First-principles data

With LDA, we obtain for CdSiSeTe2 (space group R3m) (-1.2% biaxial strain in the (0001) plane) a volume of 24.7 Å³ per atom.